CsCl-type PdAl was studied in vdW-DF3-opt2, where its cell volume V equals 28.65 Å³ and its number of formula units Z equals 1.
La3RuZn2 in P4/mmm was studied in HISS, where its cell volume V equals 154.0 Å³ and its number of formula units Z equals 1.